| formula | space group | method | theoretical electronic band gap [eV] |
|---|---|---|---|
| Hf2ZrN4 | C2/m | DSH+SOC | 2.0 |